Within BLYP, IrAs3 [Im-3] is found to have a bulk modulus B of 107 GPa. Measurements on it find a bulk modulus of 150 GPa (skutterudite).
The F–F complex (FO–FO) in monoclinic zirconium dioxide [P21/c] was studied in r²SCAN, where its (2+/+) double donor level above the valence band equals 4.00 eV.
NbS3SeTa9 [P4mm] was studied in r²SCAN+rVV10, where its CIE 1976 lightness equals 78, its CIELAB a* equals 0.00, its yellowness (b*) equals 8 and its chroma (C*ab) equals 8.
Bi2Hf3PtZr3 [P-62m] was studied in r²SCAN, where its imaginary part of the dielectric constant due to interband transitions at 0.5 eV equals 38, its imaginary part of the dielectric constant due to interband transitions at 0.75 eV equals 31, its imaginary part of the dielectric constant due to interband transitions at 1 eV equals 27, its imaginary part of the dielectric constant due to interband transitions at 1.25 eV equals 29, its imaginary part of the dielectric constant due to interband transitions at 1.5 eV equals 30 and its imaginary part of the dielectric constant due to interband transitions at 2 eV equals 21.
Cr3GaN [P-4m2] was studied in r²SCAN, where its largest site-resolved magnetic moment equals 2.43 μB, its μ_0M_s equals 0.00 T, its absolute spin polarisation at the Fermi level equals 0.00 % and its lowest energy among non-FM spin configurations, referenced to FM equals -236 meV per magnetic atom.
InTaTi4 [C2/m] was studied in r²SCAN, where its mean atoms-in-molecules (AIM) charge on Ti equals 0.62 e, its mean atoms-in-molecules (AIM) charge on Ta equals -1.23 e and its mean atoms-in-molecules (AIM) charge on In equals -1.24 e.
Within r²SCAN+rVV10, Ag2Br6Os [R-3] is found to have a mean atoms-in-molecules (AIM) charge on Ag of 0.53 e, a mean atoms-in-molecules (AIM) charge on Os of 1.10 e and a mean atoms-in-molecules (AIM) charge on Br of -0.36 e.
Within r²SCAN+U, BaFe5O15Sr4 [Cmmm] is found to have a formation energy from the elements of -2.22 eV per atom.
B2 LiPd was studied in r²SCAN, where its mean atoms-in-molecules (AIM) charge on Li equals 0.84 e and its mean atoms-in-molecules (AIM) charge on Pd equals -0.84 e.
Within PBEsol, Ga3Al2N3P2 [R3m] (remark: without LO-TO splitting) is found to have an ω_max(Γ) of 702 cm^-1.
Ag2CuKTe2 [C2/m] was studied in r²SCAN+rVV10, where its electron occupation of the 3p subshell per potassium atom equals 6.0, its mean energy of the filled potassium 3p states measured from the valence band edge equals -14.81 eV, its electron occupation of the 4d subshell per silver atom equals 9.9, its mean energy of the filled silver 4d states measured from the valence band edge equals -4.79 eV, its electron occupation of the 3d subshell per copper atom equals 9.8 and its mean energy of the filled copper 3d states measured from the valence band edge equals -2.42 eV.
Within r²SCAN, CMgN4W3 [R3m] is found to have a magnetic moment of 0.00 μ_B/atom.
Within r²SCAN+rVV10, CaLa2MgO [P4/mmm] is found to have an imaginary part of the dielectric constant due to interband transitions at 3 eV of 5.4 and an imaginary part of the dielectric constant due to interband transitions at 5 eV of 3.4.
Ti4ZnN2 [Cmcm] was studied in r²SCAN, where its DOS at the Fermi level equals 0.34 per eV per atom.
Ag2BaS2Se2Sn [C2] was studied in HSE06+SOC, where its intrinsic carrier density at 600 K equals 2.7e+14 cm⁻³ and its intrinsic carrier density at 900 K equals 2.1e+16 cm⁻³.
The (111) surface of YBeSi2 [Cmcm] was studied in r²SCAN+rVV10, where its surface energy per unit area equals 1.10 J/m^2.